First-principles data

[r2SCAN] GaSb₄F₁₃ in I4̄, tetragonal: cell volume (36 atoms) = 578.9 Å³